DFT results

| Formula | Space group | System | Theory | Remark | Result |
|---|---|---|---|---|---|
| Li2HfF6 | P-31m | Eu on Li's site | r2SCAN with HSE06 band edges | - | zero phonon line (hole capture at charge +1) 4.98 eV; relaxation energy (hole capture at charge +1) 1.45 eV; mean phonon energy (hole capture at charge +1) 59 meV; lower bound on the Huang Rhys factor (hole capture at charge +1) 24.8; classical barrier to nonradiative capture (hole capture at charge +1) 2.13 eV; emission peak if radiative (hole capture at charge +1) 3.52 eV |
| C7H7LiO4 | P21/c | hydrogen-site vacancy, on the 4e position, fractional coordinates 0.29, 0.58, 0.42 | r2SCAN+rVV10 with HSE06 band edges | - | zero phonon line (electron capture at charge 0) 2.53 eV; relaxation energy (electron capture at charge 0) 2.36 eV |
| sinoite (disilicon dinitride oxide) | - | sulfur incorporated on the oxygen sublattice | r2SCAN with HSE06 band edges | - | zero phonon line (hole capture at charge -2) 5.49 eV; relaxation energy (hole capture at charge -2) 1.66 eV; mean phonon energy (hole capture at charge -2) 55 meV; classical barrier to nonradiative capture (hole capture at charge -2) 2.22 eV; emission peak if radiative (hole capture at charge -2) 3.83 eV; emission width at 300 K (hole capture at charge -2) 0.80 eV |
| HgPbP14 | Pnma | silicon incorporated on the phosphorus sublattice, Wyckoff 4c, x = 0.09, y = 0.25, z = 0.39 | r2SCAN with HSE06 band edges | further charges may be stable | zero phonon line (electron capture at charge 0) 1.22 eV; relaxation energy (electron capture at charge 0) 0.28 eV; mean phonon energy (electron capture at charge 0) 22 meV; lower bound on the Huang Rhys factor (electron capture at charge 0) 12.8; classical barrier to nonradiative capture (electron capture at charge 0) 0.81 eV; emission peak if radiative (electron capture at charge 0) 0.95 eV |
| ordered BeGe0.5Si0.5P2 | I-4 | phosphorus-site vacancy | r2SCAN with HSE06 band edges | - | zero phonon line (hole capture at charge 0) 0.84 eV; relaxation energy (hole capture at charge 0) 0.16 eV; mean phonon energy (hole capture at charge 0) 39 meV; lower bound on the Huang Rhys factor (hole capture at charge 0) 4.0; classical barrier to nonradiative capture (hole capture at charge 0) 0.76 eV; emission peak if radiative (hole capture at charge 0) 0.69 eV |
| ErPO4 (erbium phosphate) | I41/amd | magnesium incorporated on the erbium sublattice | r2SCAN with HSE06 band edges | further charges may be stable | zero phonon line (electron capture at charge 0) 6.77 eV; relaxation energy (electron capture at charge 0) 1.33 eV; mean phonon energy (electron capture at charge 0) 77 meV; lower bound on the Huang Rhys factor (electron capture at charge 0) 17.3; classical barrier to nonradiative capture (electron capture at charge 0) 5.53 eV; emission peak if radiative (electron capture at charge 0) 5.43 eV |
| BaLaAgSe2S | Cmcm | Zr on La's site | r2SCAN+rVV10 with HSE06 band edges | further charges may be stable | zero phonon line (hole capture at charge 0) 1.80 eV; relaxation energy (hole capture at charge 0) 0.36 eV; mean phonon energy (hole capture at charge 0) 20 meV; lower bound on the Huang Rhys factor (hole capture at charge 0) 17.9; classical barrier to nonradiative capture (hole capture at charge 0) 1.44 eV; emission peak if radiative (hole capture at charge 0) 1.44 eV |
| LuBiO3 | C2/c | oxygen self-interstitial | r2SCAN with HSE06 band edges | - | zero phonon line (electron capture at charge 0) 2.08 eV; classical barrier to nonradiative capture (electron capture at charge 0) 0.02 eV |